Calculated properties

Within PBEsol+DMFT, CV2 (P-3m1) is found to have a Sommerfeld parameter γ of 3.120 mJ/(mol K²). In the lab, VC0.5 (alloy, orthorhombic, Pbcn) shows a Sommerfeld coefficient of 2.27 mJ/(mol K²).
Within PET-MAD, harmonic, on a structure that the potential relaxed and DFT didn't, Ni2TaSi (P63/mmc) is found to have a MLIP ratio of the top to the bottom of the first phonon gap (1 if gapless) of 1.43, a vibrational zero-point energy calculated with a machine learning force field of 39.4 meV atom⁻¹ and a MLIP vibrational entropy S_vib at 298 K of 112.4 J/(mol K).